DFT results

optB88-vdW run on VTaGe4 [C2/m] finished: unit-cell volume (12 atoms) = 192.3 Å³
r2SCAN+U run on La3Fe5O12 garnet finished: unit-cell volume (160 atoms) = 2083 Å³
r2SCAN+rVV10 run on Hf2SiN4 [#29] finished: unit-cell volume = 672.6 Å³, number of atoms in the cell = 56
DFT (r2SCAN) run on Sr2Mg12Zn7 [#174] finished: unit-cell volume (21 atoms) = 461.6 Å³
PET-MAD-S 1.6 (machine-learned potential) run on BaSrAu2As2 [I-4m2] finished: unit-cell volume (12 atoms) = 317.0 Å³
r2SCAN+rVV10 run on FeTaSe4 [#31] finished: unit-cell volume = 502.1 Å³, number of atoms in the cell = 24, volume per atom = 20.92 Å³
DFT (r2SCAN) run on Mn2Os7C [#187] finished: unit-cell volume = 127.5 Å³, number of atoms in the cell = 10, volume per atom = 12.75 Å³
DFT (PBE) run on LaPbAlHfO6 [F-43m] finished: unit-cell volume (40 atoms) = 503.0 Å³
vdW-DF-C09 run on Zn3SeTe2 [#21] finished: unit-cell volume (24 atoms) = 625.9 Å³
DFT (r2SCAN) run on TaTiGeSi3 [#5] finished: unit-cell volume (Z = 2) = 175.4 Å³
r2SCAN+SOC run on Pt2Zn4AlSi [#187] finished: unit-cell volume (Z = 1) = 121.6 Å³, volume per atom = 15.20 Å³
DFT (r2SCAN) run on L21 ZrPd2Sn finished: unit-cell volume = 286.5 Å³, number of atoms in the cell = 16
DFT (r2SCAN) run on Fe2VSi [Fm-3m] finished: unit-cell volume = 178.4 Å³, number of formula units Z = 4
DFT (PBEsol) run on GeO2 [#72] finished: unit-cell volume (Z = 12) = 537.4 Å³
vdW-DF3-opt2 run on CsCuS6 [#2] finished: unit-cell volume (32 atoms) = 785.3 Å³, volume per atom = 24.54 Å³
r2SCAN+rVV10 run on WSnTe4 [#8] finished: unit-cell volume = 345.7 Å³, number of atoms in the cell = 12, volume per atom = 28.81 Å³
DFT (PBEsol) run on BaMgBiCl [#129] finished: unit-cell volume = 283.2 Å³, number of atoms in the cell = 8, volume per atom = 35.41 Å³
DFT (PBEsol) run on Li2Ga2S3Te [#5] finished: unit-cell volume = 348.2 Å³, number of atoms in the cell = 16
DFT (PBEsol) run on CaMg5N2Bi2 [I4/mmm] finished: unit-cell volume = 357.1 Å³, number of atoms in the cell = 20
RPBE run on Au2HfAl [#225] finished: unit-cell volume = 296.6 Å³, number of atoms in the cell = 16, volume per atom = 18.54 Å³
HSE06+D3(BJ) run on C5H8NO3PS [P21/c] finished: unit-cell volume (76 atoms) = 765.9 Å³, volume per atom = 10.08 Å³
DFT (r2SCAN) run on YAlO3 [#167] finished: unit-cell volume (hexagonal axes) = 302.9 Å³, number of formula units Z = 6, volume per atom = 10.10 Å³
DFT (r2SCAN) run on NaBC [#194] finished: unit-cell volume = 56.70 Å³, number of formula units Z = 2, volume per atom = 9.450 Å³
DFT (r2SCAN) run on TiMoPtAl [#47] finished: unit-cell volume (Z = 1) = 59.85 Å³